Simulation summary

Calculations on rutile VO2 (space group P42/mnm) with PET-MAD-S 1.6 (machine-learned potential) yield a volume of the unit cell of 57.57 Å³ and a number of atoms in the cell of 6.
With r2SCAN meta-GGA, we obtain for fluorite-type cobalt disilicide a cell volume of 150.0 Å³, a number of atoms in the cell of 12 and a volume per atom of 12.50 Å³.
Calculations on C10H4Bi2S2 (space group P21/c, monoclinic) with rVV10 yield a unit cell volume (Z = 2) of 518.0 Å³.
Calculations on HfSiSe (space group P4/nmm) with DFT-LDA yield a cell volume V of 103.1 Å³, a number of formula units Z of 2 and a volume per atom of 17.18 Å³.
With r2SCAN+rVV10, we obtain for Ba2Cu2Cd2S5 (space group C2/m, monoclinic) a unit-cell volume (Z = 2) of 498.3 Å³.
With RPBE, we obtain for Co (cobalt metal) (space group Fd-3m, cubic) a unit cell volume (24 atoms) of 285.9 Å³.
Calculations on AuCo3Sn4 (space group C2/m) with DFT (PBEsol) yield a unit cell volume of 282.9 Å³, a number of atoms in the cell of 16 and a volume per atom of 17.68 Å³.
Calculations on Pb4SnS2Se3 (space group R-3m, rhombohedral) with CHGNet 0.3.0 (machine-learned potential) yield a unit-cell volume (hexagonal axes) of 853.3 Å³ and a number of atoms in the cell of 30.